r2SCAN run on Ni9PdSb2 (P4/mmm) finished: Ni-3d N(EF) per eV per Ni atom = 0.84, Pd-4d N(EF) per eV per Pd atom = 0.82, Sb-5s N(EF) per eV per Sb atom = 0.058, Sb-5p N(EF) per eV per Sb atom = 0.17
r2SCAN run on Ba2Au3Ga6 (P-62m) finished: Ba-5d N(EF) per eV per Ba atom = 0.51, Au-5d N(EF) per eV per Au atom = 0.097, Ga-4s N(EF) per eV per Ga atom = 0.052, Ga-4p N(EF) per eV per Ga atom = 0.53
r2SCAN run on Fe8Co2Rh (C2/m) finished: Fe-3d N(EF) per eV per Fe atom = 0.30, Co-3d N(EF) per eV per Co atom = 0.20, Rh-4d N(EF) per eV per Rh atom = 0.20
r2SCAN run on La5Mg3 (P4/mmm) finished: La-5d N(EF) per eV per La atom = 1.06, La-4f N(EF) per eV per La atom = 0.10
r2SCAN run on Pd6Pt5Cu (Cmmm) finished: Pd-4d N(EF) per eV per Pd atom = 1.57, Pt-5d N(EF) per eV per Pt atom = 1.67, Cu-3d N(EF) per eV per Cu atom = 0.69
r2SCAN run on Y6As5P (C2/m) finished: Y-4d N(EF) per eV per Y atom = 0.080, As-4s N(EF) per eV per As atom = 0.00, As-4p N(EF) per eV per As atom = 0.071, P-3p N(EF) per eV per P atom = 0.059
r2SCAN run on YNi3CuAl (P2/m) finished: Y-4d N(EF) per eV per Y atom = 0.68, Ni-3d N(EF) per eV per Ni atom = 0.56, Cu-3d N(EF) per eV per Cu atom = 0.13, Al-3p N(EF) per eV per Al atom = 0.41
r2SCAN run on Sc4GaTe3 (P2/c) finished: Sc-3d N(EF) per eV per Sc atom = 0.63, Ga-4s N(EF) per eV per Ga atom = 0.002, Ga-4p N(EF) per eV per Ga atom = 0.10, Te-5s N(EF) per eV per Te atom = 0.002, Te-5p N(EF) per eV per Te atom = 0.045
r2SCAN+rVV10 run on LaZnBi2 (I4/mmm) finished: La-5d N(EF) per eV per La atom = 0.46, La-4f N(EF) per eV per La atom = 0.16, Zn-3d N(EF) per eV per Zn atom = 0.004, Bi-6s N(EF) per eV per Bi atom = 0.030, Bi-6p N(EF) per eV per Bi atom = 0.28
r2SCAN run on Ta3C2As (P63/mmc) finished: Ta-5d N(EF) per eV per Ta atom = 0.65, C-2p N(EF) per eV per C atom = 0.18, As-4s N(EF) per eV per As atom = 0.027, As-4p N(EF) per eV per As atom = 0.20
r2SCAN run on Ca2Ag7 (Cmcm) finished: Ca-3d N(EF) per eV per Ca atom = 0.40, Ag-4d N(EF) per eV per Ag atom = 0.034
r2SCAN run on Ba4CuZn3 (Pmm2) finished: Ba-5d N(EF) per eV per Ba atom = 1.40, Cu-3d N(EF) per eV per Cu atom = 0.10, Zn-3d N(EF) per eV per Zn atom = 0.008